Computed values

- Zn$_4$AgPd$_3$La$_2$ (P$\bar{4}$m2): DFT (r2SCAN) hyperbolic spectral bandwidth Δ(ħω) 0.00 eV, mean imaginary part of the interband dielectric function from 800 to 2500 nm 41
- AuLa$_2$O$_4$ (I4/mmm): DFT (r2SCAN) free-carrier plasma frequency 3.91 eV, v$_F$,rms 12.2 ×10⁵ m/s, ρ$_{0λ}$ product 39.1 ×10⁻¹⁶ Ω m², minimum unscreened plasma frequency 0.02 eV, maximum Drude plasma frequency 4.79 eV, ρλ product along the best axis 26.1 ×10⁻¹⁶ Ω m²
- β-Cu$_4$BaS$_3$, (010) facet, outermost layer Ba, subsurface 2 S: DFT (r2SCAN) surface formation energy 0.5 J/m2
- TlPd$_2$Li (I4/mmm): DFT (r2SCAN) ρλ figure of merit along the worst transport axis 17.4 ×10⁻¹⁶ Ω m²
- Al$_2$AuPd$_4$Y (I4/mmm): DFT (r2SCAN) heat of formation -0.9 eV per atom
- C7H16N2O9 (P21212): r²SCAN+rVV10 EFG V$_{zz}$ (N) 2.43 ×10²¹ V/m², N-site field-gradient asymmetry parameter 0.24, absolute value of the nuclear quadrupole coupling constant of nitrogen 1.20 MHz, highest N NQR frequency 0.973 MHz
- AgMn2GeTe4 (I-42m), at 300 K: r²SCAN+rVV10 wavenumber below which modes carry 50% of the heat in a polycrystal with 100 nm grains 35 1/cm, wavenumber below which modes carry 90% of the heat in a polycrystal with 100 nm grains 91 1/cm
- InPd$_6$Pa (P4/mmm): DFT (r2SCAN) average net Bader charge per Pa atom 1.74 e, average net Bader charge per Pd atom -0.42 e, average net Bader charge per In atom 0.75 e
- AlFeCuO$_4$ (P4$_1$22), temp. 600 K: r²SCAN+U cubic anharmonic force as a percentage of the harmonic force at classical thermal displacements 22, Γ$_{4ph}$ as a percentage of Γ$_{total}$ for heat-carrying phonons 11, off-diagonal contribution to lattice thermal conductivity in percent 44
- ZrSc$_5$N$_6$ (C2/m): DFT (r2SCAN) heat of formation -2.2 eV per atom
- NiCo$_2$As$_2$O$_8$ (Cmce): r²SCAN+U ρ 5.38 g/cm³, energy above the convex hull of competing phases 3 meV atom⁻¹
- GdNbO$_4$(010) (C2/c)/GeSe(001) (Pnma) junction: r²SCAN+rVV10 work of separation (WoS) 0.386 J/m2, shortest interfacial contact distance 2.67 Å, interface dipole potential step ΔV 0.249 eV
- K3GaV2O8 (P-3m1): r²SCAN+rVV10 ρ 3.51 g/cm³, energy above the convex hull of competing phases -1 meV atom⁻¹, cohesive energy per atom 5.21 eV per atom
- GaAlTe2 (P-6m2), holes: HSE06 + spin-orbit coupling S (300 K, doping 1e+18 cm⁻³) 378 μV/K, S (300 K, doping 1e+19 cm⁻³) 192 μV/K, S (300 K, doping 1e+20 cm⁻³) 62 μV/K
- amorphous Zr$_{50}$Pt$_{35}$P$_{15}$ alloy: DFT (r2SCAN) (remark: a learned potential made the glass) harmonic phonon specific heat at 500 K 0.207 J/g·K, harmonic phonon specific heat at 600 K 0.208 J/g·K
- YLaO$_3$ (P2$_1$/m): DFT (r2SCAN) oxygen 2p occupation number per atom 4.8, barycentre of the filled part of the O 2p band referenced to the valence band edge E$_v$ -1.33 eV
- wurtzite BeO, vanadium dopant on a beryllium site: hybrid DFT (HSE06) (0/-) defect level above the top of the valence band 7.46 eV, (0/-) defect level below the bottom of the conduction band 2.11 eV, (-/2-) defect level above the top of the valence band 9.07 eV, (-/2-) defect level below the bottom of the conduction band 0.51 eV, (2-/3-) defect level above the top of the valence band 9.08 eV, (2-/3-) defect level below the bottom of the conduction band 0.49 eV
- Ru$_2$NbLa (P4/mmm): DFT (r2SCAN) average Bader volume of La 20.4 Å^3, average Bader volume of Nb 13.1 Å^3, average Bader volume of Ru 20.8 Å^3
- erbium(III) hydroxide (P6_3/m, hexagonal): DFT (r2SCAN) effective mass of electrons 0.58 m₀
- AgZnAl2 (R-3m): DFT (r2SCAN) real part ε$_1$ of the complex permittivity for 633 nm light -18, imaginary part of the dielectric function at 633 nm 25
- VSrHO$_2$ (P4/mmm): DFT (r2SCAN) effective mass of electrons 0.77 m₀
- PdNi$_3$Ti$_2$HfAs$_4$ (Pm): hybrid DFT (HSE06) calculated band gap E$_g$ 0.0 eV
- B82-Zr2Al (P63/mmc): DFT (r2SCAN) imaginary part of the interband dielectric function at 0.5 eV 24, imaginary part of the interband dielectric function at 0.75 eV 22, imaginary part of the interband dielectric function at 1 eV 26, imaginary part of the interband dielectric function at 1.25 eV 26, imaginary part of the interband dielectric function at 1.5 eV 23, imaginary part of the interband dielectric function at 2 eV 22
- larnite (Ca$_2$SiO$_4$), manganese dopant on a calcium site ($\mathrm{Mn_{Ca}}$), Wyckoff position 4e at (0.02, 0.0, 0.3): r²SCAN with HSE06 band edges (remark: further charges may be stable) ZPL energy for electron capture by the +1 charge state 4.61 eV, lattice reorganization energy λ (e⁻ capture, initial q = +1) 2.24 eV, average phonon energy for electron capture in charge state +1 62 meV, emission peak energy for radiative electron capture in charge state +1 2.37 eV, PL FWHM (300 K, electron capture, initial charge +1) 0.96 eV